{"compound": "hexagonal ordered Ba0.75Sr0.25GaSi", "space_group": "P-6m2, hexagonal", "system": "uniaxial [0001] strain of -0.75%", "method": "GGA-PBEsol", "remark": "without LO-TO splitting", "highest zone-center phonon frequency [cm⁻¹]": 354}
{"compound": "RbAgO2", "space_group": "Pmmm", "method": "r²SCAN", "bulk modulus [GPa]": 51}
{"compound": "monoclinic BaAgAsTe3", "space_group": "P21/m, monoclinic", "method": "r2SCAN+rVV10 shifted to the HSE06 gap", "refractive index at long wavelengths": 3.73, "electronic permittivity": 13.9, "refractive index at 589 nm": 5.12, "birefringence at long wavelengths": 0.481, "birefringence at 589 nm": 1.017, "onset of direct absorption at 1 per μm [eV]": 1.43}
{"compound": "C5H7N3O3", "space_group": "P21/c", "system": "at 4 GPa", "method": "rVV10", "remark": "without LO-TO splitting", "highest zone-center phonon frequency [cm⁻¹]": 3162}
{"compound": "trigonal RhSF", "space_group": "P3m1, trigonal", "method": "r2SCAN and r2SCAN+rVV10", "remark": "signs depend on the cell's orientation", "electrons' part of the Pockels coefficient (r22) [pm/V]": -1.91, "electrons' part of the Pockels coefficient (r51) [pm/V]": -2.36, "electrons' part of the Pockels coefficient (r13) [pm/V]": -0.86, "electrons' part of the Pockels coefficient (r33) [pm/V]": 4.76}
{"compound": "La4Y3AlO12", "space_group": "P-1", "system": "+2.4% biaxial strain in the (100) plane", "method": "GGA-PBEsol", "energy relative to the unstrained cell [meV/atom]": 10.42, "mean in-plane stress, positive in tension [GPa]": 4.968}
{"compound": "triclinic RuW2Te4", "space_group": "P1, triclinic", "method": "r2SCAN+rVV10", "energy above hull [meV/atom]": 56, "cohesive energy [eV/atom]": 4.96, "density [g/cm³]": 9.18, "formation energy with spin-orbit coupling [eV/atom]": -0.149}
{"compound": "cubic CdScRhPt", "space_group": "F-43m, cubic", "method": "WC", "volume [Å³ per atom]": 16.4}
{"compound": "monoclinic ordered BaTe0.75S0.25", "space_group": "P2/c, monoclinic", "method": "r2SCAN+rVV10", "energy above hull [meV/atom]": 31, "cohesive energy [eV/atom]": 4.60, "density [g/cm³]": 4.95, "formation energy with spin-orbit coupling [eV/atom]": -2.162}
{"compound": "hexagonal Ni6Si2B", "space_group": "P-62m, hexagonal", "method": "r²SCAN", "shear modulus [GPa]": 87, "Young's modulus [GPa]": 233}
{"compound": "orthorhombic GaSbSe3", "space_group": "Pnma, orthorhombic", "method": "HSE06+D3", "net magnetic moment [μB per atom]": 0.00}
{"compound": "hexagonal Sc2Co3Ge", "space_group": "P63/mmc, hexagonal", "method": "r²SCAN", "shear modulus [GPa]": 71.3, "Young's modulus [GPa]": 181, "Poisson ratio": 0.27, "density [g/cm³]": 6.51, "hydrostatic bulk modulus [GPa]": 131, "universal anisotropy index": 0.27}
{"compound": "hexagonal Y166", "space_group": "P6/mmm, hexagonal", "method": "r²SCAN", "formation energy [eV per atom]": -0.19}
{"compound": "monoclinic PuTaO4", "space_group": "P2/c, monoclinic", "method": "HSE", "theoretical least direct gap [eV]": 3.14}
{"compound": "scheelite-type SrZnF4 (0 0 1) surface", "method": "r²SCAN", "surface ionization energy [eV]": 8.30}
{"compound": "tetragonal TiNbN2", "space_group": "P4/mmm, tetragonal", "method": "r²SCAN", "contrast of the reflectance between polarisations at 555 nm [points]": 0}